DFT results

Formula	Symmetry	Functional	m_h* (2° from c*) [m_e]	Hole mass along the b-axis [m_e]	m_h* (2° from a) [m_e]
Tl2HfO3	P2_1/m	r²SCAN+rVV10	0.47	1.7	3.2